monoclinic Sr2LaTaO6 [P2_1/c, #14] | r2SCAN | volume of the unit cell (20 atoms): 301.2 Å³
AuCu3-type lanthanum tristannide | PBEsol | unit cell volume: 106.3 Å³ | number of atoms in the cell: 4
hexagonal HfZrB4 [P6/mmm, #191] | r2SCAN | conventional cell volume (6 atoms): 60.48 Å³ | volume per atom: 10.08 Å³
TiV2O7 [Pa-3] | HSE06 | unit-cell volume: 624.4 Å³ | number of formula units Z: 4
InAlO3 [Cm] | r2SCAN | volume of the unit cell (20 atoms): 227.6 Å³ | volume per atom: 11.38 Å³
scheelite strontium tungsten oxide | r2SCAN | unit cell volume (24 atoms): 351.8 Å³ | volume per atom: 14.66 Å³
Hf2Ru5Ga2 [P-3m1] | r2SCAN | cell volume: 271.1 Å³ | number of formula units Z: 2
monoclinic C18H10Cl2P2O4 [P2_1/c, #14] | rVV10 | cell volume V: 798.3 Å³ | number of formula units Z: 2 | volume per atom: 11.09 Å³
triclinic TiTaC [P-1, #2] | r2SCAN | cell volume: 80.76 Å³ | number of formula units Z: 2
orthorhombic ScCoSi [Fmmm, #69] | PBE | cell volume: 352.3 Å³ | number of atoms in the cell: 24
rhombohedral ZrPd4Al3 [R-3m, #166] | EAM (force field) (remark: doubtful: it relaxed to a cell whose proportions differ from the given one's by over 8%) | conventional cell volume (hexagonal axes, Z = 3): 410.8 Å³
cubic Zn3CdSe4 [P-43m, #215] | PET-OMAD-S+D3(BJ) (machine-learned potential) | volume of the conventional unit cell (8 atoms): 183.9 Å³
tetragonal InBN2 [P-4m2, #115] | PET-OMAD-S (machine-learned potential) | volume of the unit cell (Z = 1): 39.71 Å³
orthorhombic Cs2WO3(SeO3) [Pnma, #62] | HSE06 | volume of the unit cell: 798.4 Å³ | number of atoms in the cell: 40
Lu2O3 [Ia-3] | SCAN | unit cell volume: 1107 Å³ | number of atoms in the cell: 80 | volume per atom: 13.84 Å³
orthorhombic AgAl [Cmmm, #65] | PBEsol | cell volume: 226.7 Å³ | number of formula units Z: 6